Simulation summary

With r2SCAN+rVV10, we obtain for Ho3NTe3 in P21/c a cell volume of 768.3 Å³ and a number of formula units Z of 4.
Calculations on MgCd2Sn2Se5 in R3m with HISS yield a cell volume (hexagonal axes, 30 atoms) of 721.6 Å³.
Calculations on hafnium nickel silicide (Hf2NiSi2) in #71 with HSE yield a cell volume of 154.9 Å³ and a number of atoms in the cell of 10.
With MACE-MPA-0 (machine-learned potential), we obtain for In5AlAs3Sb3 in Amm2 (remark: doubtful: this method may have relaxed the cell to another structure than the given one) a cell volume of 626.2 Å³ and a number of atoms in the cell of 24.